DFT results

Hf₂KN₃ (I4/mmm, tetragonal)
functional: r2SCAN, harmonic
ratio of upper to lower edge energy of the lowest-energy phonon gap with the r2SCAN meta-GGA (taken as 1 if gapless): 1.09
ZPVE (r²SCAN): 61.1 meV/atom
entropy of lattice vibrations at 298 K at the r2SCAN level: 134.4 J/(mol K)

Hg₅Pd₂ (P4/mbm, tetragonal)
functional: r2SCAN
E_hull: 55 meV/atom
cohesive energy Ec: 1.61 eV/atom
N(EF): 0.42 per eV per atom
unrenormalized Sommerfeld coefficient γ0: 6.93 mJ/(mol K²)
density ρ: 14.23 g/cm^3
E_form (SOC): -0.137 eV/atom

Ga₃AuLa (Cmcm, orthorhombic)
functional: r2SCAN
E_hull: 0.0 meV/atom
cohesive energy Ec: 3.90 eV/atom
N(EF): 0.36 per eV per atom
unrenormalized Sommerfeld coefficient γ0: 4.25 mJ/(mol K²)
density ρ: 8.83 g/cm^3
E_form (SOC): -0.740 eV/atom

Pd₃Hf₂Sc (P4/mmm, tetragonal)
functional: r2SCAN
E_hull: 59 meV/atom
cohesive energy Ec: 5.54 eV/atom
N(EF): 0.84 per eV per atom
unrenormalized Sommerfeld coefficient γ0: 11.94 mJ/(mol K²)
density ρ: 10.97 g/cm^3
E_form (SOC): -0.701 eV/atom

SnAg₆Mg₅ (Cmmm, orthorhombic)
functional: r2SCAN
E_hull: 16 meV/atom
cohesive energy Ec: 2.59 eV/atom
N(EF): 0.22 per eV per atom
unrenormalized Sommerfeld coefficient γ0: 6.2 mJ/(mol K²)
density ρ: 6.67 g/cm^3
E_form (SOC): -0.168 eV/atom

Ru₃Er₂Ge₅ (Ibam, orthorhombic)
functional: r2SCAN
E_hull: 0.0 meV/atom
N(EF): 0.14 per eV per atom
unrenormalized Sommerfeld coefficient γ0: 3.4 mJ/(mol K²)
density ρ: 9.62 g/cm^3

Sc3ZnO (Pm-3m)
functional: r2SCAN, harmonic
ratio of upper to lower edge energy of the lowest-energy phonon gap with the r2SCAN meta-GGA (taken as 1 if gapless): 1.15
ZPVE (r²SCAN): 45.0 meV/atom
entropy of lattice vibrations at 298 K at the r2SCAN level: 131.5 J/(mol K)

Cu₅Pd₄B (C2/m, monoclinic)
functional: r2SCAN
E_hull: 65 meV/atom
cohesive energy Ec: 4.31 eV/atom
N(EF): 0.30 per eV per atom
unrenormalized Sommerfeld coefficient γ0: 7.0 mJ/(mol K²)
density ρ: 9.85 g/cm^3

HfPaCe₂N₄ (P2/m, monoclinic)
functional: r2SCAN
E_hull: 15 meV/atom
cohesive energy Ec: 6.80 eV/atom
N(EF): 0.63 per eV per atom
unrenormalized Sommerfeld coefficient γ0: 11.84 mJ/(mol K²)
density ρ: 10.56 g/cm^3
E_form (SOC): -1.825 eV/atom

Au₅Pd₂La₄ (P2/m, monoclinic)
functional: r2SCAN
E_hull: 32 meV/atom
cohesive energy Ec: 4.60 eV/atom
N(EF): 0.63 per eV per atom
unrenormalized Sommerfeld coefficient γ0: 16.4 mJ/(mol K²)
density ρ: 10.74 g/cm^3
E_form (SOC): -0.870 eV/atom

Al₃GaV₄ (C2/m, monoclinic)
functional: r2SCAN
cohesive energy Ec: 4.34 eV/atom
N(EF): 0.36 per eV per atom
unrenormalized Sommerfeld coefficient γ0: 6.80 mJ/(mol K²)
density ρ: 5.10 g/cm^3

ZnZr2Se4 (Fd-3m)
functional: r2SCAN
E_hull: 70 meV/atom
cohesive energy Ec: 4.59 eV/atom
N(EF): 0.61 per eV per atom
unrenormalized Sommerfeld coefficient γ0: 10.08 mJ/(mol K²)
density ρ: 5.64 g/cm^3

Sr4P2Te (Fd-3m)
functional: r2SCAN+rVV10
phonon entropy Sph(50 K): 46.9 J/(mol K)
phonon entropy Sph(100 K): 116.2 J/(mol K)
phonon entropy Sph(200 K): 217.0 J/(mol K)
phonon entropy Sph(298 K): 282.1 J/(mol K)
phonon entropy Sph(600 K): 401.8 J/(mol K)
phonon entropy Sph(1000 K): 490.0 J/(mol K)

thiospinel Rh₂CoS₄ (Fd3̄m, cubic)
functional: r2SCAN
phonon entropy Sph(50 K): 8.4 J/(mol K)
phonon entropy Sph(100 K): 38.5 J/(mol K)
phonon entropy Sph(200 K): 109.9 J/(mol K)
phonon entropy Sph(298 K): 167.3 J/(mol K)
phonon entropy Sph(600 K): 280.7 J/(mol K)
phonon entropy Sph(1000 K): 368.2 J/(mol K)

amorphous Si₀.₄N₀.₅H₀.₁ (mass density 2.869 g cm⁻³)
functional: r2SCAN+rVV10
remark: a learned potential made the glass
phonon entropy at 300 K: 1.149 k_B per atom
zero-point energy: 124 meV/atom

EuAg (Pnma)
functional: r2SCAN
E_hull: 0.0 meV/atom
cohesive energy Ec: 2.82 eV/atom
N(EF): 0.71 per eV per atom
unrenormalized Sommerfeld coefficient γ0: 3.34 mJ/(mol K²)
density ρ: 7.48 g/cm^3

YMg2Ga3 (P-3m1)
functional: r2SCAN
E_hull: 121 meV/atom
cohesive energy Ec: 3.02 eV/atom
N(EF): 0.43 per eV per atom
unrenormalized Sommerfeld coefficient γ0: 6.06 mJ/(mol K²)
density ρ: 4.79 g/cm^3

CaAgSn2 (I4/mmm)
functional: r2SCAN
E_hull: 77 meV/atom
cohesive energy Ec: 3.22 eV/atom
N(EF): 0.25 per eV per atom
unrenormalized Sommerfeld coefficient γ0: 2.40 mJ/(mol K²)
density ρ: 6.62 g/cm^3
E_form (SOC): -0.346 eV/atom

AlRhTiMg (F4̄3m, cubic)
functional: PBEsol
min. optical phonon freq. at Γ (imag. as negative): 180.2 cm⁻¹
direction-averaged optical dielectric constant: 23.63
αV/3 (300 K): 10.60 ppm/K
thermodynamic Grüneisen parameter γth at 300 K: 1.810
isobaric heat capacity Cp at T = 300 K: 90.08 J/(mol K)
entropy at 298.15 K: 101.96 J/(mol K)

Ca2RuOsO6 (P21/m)
functional: r2SCAN
E_hull: 23 meV/atom
cohesive energy Ec: 5.60 eV/atom
N(EF): 0.11 per eV per atom
unrenormalized Sommerfeld coefficient γ0: 2.7 mJ/(mol K²)
density ρ: 6.77 g/cm^3
E_form (SOC): -2.043 eV/atom

Co₈LaP₅ (Pmmn, orthorhombic)
functional: r2SCAN
E_hull: 13 meV/atom
cohesive energy Ec: 4.83 eV/atom
N(EF): 0.41 per eV per atom
unrenormalized Sommerfeld coefficient γ0: 13.4 mJ/(mol K²)
density ρ: 7.41 g/cm^3

CaIr2Al9 (P6/mmm)
functional: r2SCAN
E_hull: 62 meV/atom
cohesive energy Ec: 4.61 eV/atom
N(EF): 0.14 per eV per atom
unrenormalized Sommerfeld coefficient γ0: 4.0 mJ/(mol K²)
density ρ: 4.93 g/cm^3
E_form (SOC): -0.552 eV/atom

Pd₃HfMg₂ (Cmmm, orthorhombic)
functional: r2SCAN
E_hull: 17 meV/atom
cohesive energy Ec: 4.38 eV/atom
N(EF): 0.41 per eV per atom
unrenormalized Sommerfeld coefficient γ0: 5.82 mJ/(mol K²)
density ρ: 9.01 g/cm^3
E_form (SOC): -0.702 eV/atom

Al₄Pt₂Co (R3̄m, rhombohedral)
functional: PBEsol+DMFT
coefficient of the T-linear term in the electronic heat capacity: 2.828 mJ/(mol K²)